Computed values

CaO2 (calcium dioxide) [P-6m2] by DFT (r2SCAN) → E_form -1.95 eV/atom; vs experiment: CaO2 (C11, I4/mmm): formation enthalpy = -652.7 kJ/mol, or -2.255 eV/atom (298.15 K)